We ran r2SCAN on La3Re2O10 in C2/m and found that its average La vibrational frequency ωav is 123 cm^-1, its average Re vibrational frequency ωav is 207 cm^-1 and its average O vibrational frequency ωav is 427 cm^-1. We ran r2SCAN on Y2MgCo in P4/mmm and found that its resistivity–mean free path product along the worst axis is 43.1 ×10⁻¹⁶ Ω m² and its transport spin polarization Pt is 84 %.